First-principles data

r2SCAN meta-GGA gives PtIr9V2 [P4/mmm, no. 123] a bulk modulus of 345 GPa. HSE06 hybrid DFT gives InGaPAs [Pmm2, no. 25] (under 0.5 GPa pressure) a volume of 24 Å³ per atom. r2SCAN+SOC predicts that conduction-band electrons in InAuS2 [P6_3/mmc, no. 194] has a highest power factor over relaxation time (300 K) of 6.6 ×10¹⁰ W/(m K² s), a highest power factor over relaxation time (600 K) of 21 ×10¹⁰ W/(m K² s) and a highest power factor over relaxation time (900 K) of 42 ×10¹⁰ W/(m K² s). r2SCAN meta-GGA predicts that double perovskite IrSm2NaO6 (remark: 4f levels left out) has a computed least direct gap of 0.32 eV and a computed band gap with spin-orbit coupling of 0.30 eV.